First-principles data

LiGaSi [#216] was studied in DFT (r2SCAN), where its gap slope with pressure equals -21.0 meV/GPa, its calculated gap slope with log volume equals 1.39 eV and its hydrostatic bulk modulus equals 66.3 GPa.
CaZnSbF [#129] was studied in DFT (r2SCAN), where its gap slope with pressure equals 23.0 meV/GPa, its calculated gap slope with log volume equals -1.28 eV, its calculated least direct gap slope with log volume equals -1.11 eV and its hydrostatic bulk modulus equals 55.5 GPa.
Within r2SCAN+rVV10, C₁₂H₂₄CdN₁₀O₁₀ [#2] is found to have a gap slope with pressure of -120 meV/GPa, a calculated gap slope with log volume of 1.90 eV, a calculated least direct gap slope with log volume of 1.94 eV and a hydrostatic bulk modulus of 15.8 GPa.
Within r2SCAN+rVV10, PtSeO₃ [#11] is found to have a gap slope with pressure of -22.4 meV/GPa, a calculated gap slope with log volume of 0.54 eV, a calculated least direct gap slope with log volume of -0.37 eV and a hydrostatic bulk modulus of 24.0 GPa.
Within DFT (r2SCAN), BaIn₂O₄ [#227] is found to have a gap slope with pressure of 39.5 meV/GPa, a calculated gap slope with log volume of -4.80 eV, a calculated least direct gap slope with log volume of -5.28 eV and a hydrostatic bulk modulus of 121 GPa.
TlMgInCl6 [P-31c] was studied in r2SCAN+rVV10, where its gap slope with pressure equals -223 meV/GPa, its calculated gap slope with log volume equals 4.50 eV, its calculated least direct gap slope with log volume equals 4.47 eV and its hydrostatic bulk modulus equals 20.2 GPa.
Within r2SCAN+rVV10, C₉H₁₆O₅Si₂ [#15] is found to have a gap slope with pressure of 191 meV/GPa, a calculated gap slope with log volume of -2.32 eV, a calculated least direct gap slope with log volume of -1.86 eV and a hydrostatic bulk modulus of 12.2 GPa.
Within DFT (r2SCAN), Rh₂O₃ [#61] is found to have a gap slope with pressure of 5.2 meV/GPa, a calculated gap slope with log volume of -1.34 eV, a calculated least direct gap slope with log volume of -1.24 eV and a hydrostatic bulk modulus of 258 GPa.
Within r2SCAN+rVV10, C₁₁H₁₆Cu₃N₆OS₃ [#2] is found to have a gap slope with pressure of 154 meV/GPa, a calculated gap slope with log volume of -2.22 eV, a calculated least direct gap slope with log volume of -2.24 eV and a hydrostatic bulk modulus of 14.4 GPa.
Within DFT (r2SCAN), ScNb₃S₆ [#182] is found to have a gap slope with pressure of -3.7 meV/GPa, a calculated gap slope with log volume of 0.34 eV, a calculated least direct gap slope with log volume of -1.64 eV and a hydrostatic bulk modulus of 92.7 GPa.
Within DFT (r2SCAN), K₃(SeO₄)F [#140] is found to have a gap slope with pressure of 75.2 meV/GPa, a calculated gap slope with log volume of -2.39 eV, a calculated least direct gap slope with log volume of -2.61 eV and a hydrostatic bulk modulus of 31.8 GPa.
C₁₃H₁₈N₄S [#2] was studied in r2SCAN+rVV10, where its gap slope with pressure equals -29.9 meV/GPa, its calculated gap slope with log volume equals 0.31 eV, its calculated least direct gap slope with log volume equals 0.27 eV and its hydrostatic bulk modulus equals 10.5 GPa.
BaPt(AsO₄)₂ [#12] was studied in DFT (r2SCAN), where its gap slope with pressure equals 29.9 meV/GPa, its calculated gap slope with log volume equals -1.70 eV, its calculated least direct gap slope with log volume equals -2.84 eV and its hydrostatic bulk modulus equals 56.7 GPa.
Within r2SCAN+rVV10, C8H9NO2S [P-1] is found to have a gap slope with pressure of -50.0 meV/GPa, a calculated gap slope with log volume of 0.76 eV, a calculated least direct gap slope with log volume of 0.82 eV and a hydrostatic bulk modulus of 15.1 GPa.
GaGeSe [#166] was studied in r2SCAN+rVV10, where its gap slope with pressure equals -27.9 meV/GPa, its calculated gap slope with log volume equals 0.95 eV, its calculated least direct gap slope with log volume equals 0.95 eV and its hydrostatic bulk modulus equals 33.9 GPa.
Within DFT (r2SCAN), SrO₂ [#71] is found to have a gap slope with pressure of 20.4 meV/GPa, a calculated gap slope with log volume of -1.68 eV, a calculated least direct gap slope with log volume of -1.11 eV and a hydrostatic bulk modulus of 82.1 GPa.
Sr₇Ge₃ [#186] was studied in DFT (r2SCAN), where its gap slope with pressure equals -32.1 meV/GPa, its calculated gap slope with log volume equals 0.72 eV, its calculated least direct gap slope with log volume equals -0.38 eV and its hydrostatic bulk modulus equals 22.5 GPa.
C₂₂H₁₀Br₂F₄ [#2] was studied in r2SCAN+rVV10, where its gap slope with pressure equals -74.7 meV/GPa, its calculated gap slope with log volume equals 0.84 eV, its calculated least direct gap slope with log volume equals 0.84 eV and its hydrostatic bulk modulus equals 11.2 GPa.
CsSrCl3 [P4/mbm] was studied in r2SCAN+rVV10, where its gap slope with pressure equals 148 meV/GPa, its calculated gap slope with log volume equals -3.47 eV, its calculated least direct gap slope with log volume equals -2.28 eV and its hydrostatic bulk modulus equals 23.5 GPa.
BaAu₂F₈ [#82] was studied in DFT (r2SCAN), where its gap slope with pressure equals 13.1 meV/GPa, its calculated gap slope with log volume equals -0.30 eV, its calculated least direct gap slope with log volume equals -0.30 eV and its hydrostatic bulk modulus equals 22.8 GPa.
Sr₂Mg₂P₃ [#12] was studied in DFT (r2SCAN), where its gap slope with pressure equals -4.7 meV/GPa, its calculated gap slope with log volume equals 0.26 eV, its calculated least direct gap slope with log volume equals 0.18 eV and its hydrostatic bulk modulus equals 54.7 GPa.
Within DFT (r2SCAN), NaBa4Al2B8O18Cl3 [P42nm] is found to have a gap slope with pressure of 50.2 meV/GPa, a calculated gap slope with log volume of -3.16 eV, a calculated least direct gap slope with log volume of -3.16 eV and a hydrostatic bulk modulus of 63.0 GPa.
KMnBr₃ [#62] was studied in r2SCAN+U+rVV10, where its gap slope with pressure equals -90.8 meV/GPa, its calculated gap slope with log volume equals 2.23 eV, its calculated least direct gap slope with log volume equals 1.90 eV, its log moment slope with log volume equals 0.01 and its hydrostatic bulk modulus equals 24.5 GPa.
SrCa₂CoF₈ [#10] was studied in r2SCAN+U, where its gap slope with pressure equals 30.7 meV/GPa, its calculated gap slope with log volume equals -2.59 eV, its calculated least direct gap slope with log volume equals -2.67 eV, its log moment slope with log volume equals 0.03 and its hydrostatic bulk modulus equals 84.3 GPa.